First-principles data

formula, space group, functional, imaginary part of the interband dielectric function at 0.5 eV, imaginary part of the interband dielectric function at 0.75 eV, imaginary part of the interband dielectric function at 1 eV, imaginary part of the interband dielectric function at 1.25 eV, imaginary part of the interband dielectric function at 1.5 eV, imaginary part of the interband dielectric function at 2 eV
MgTi2V, #123, r2SCAN, 33, 57, 35, 31, 28, 19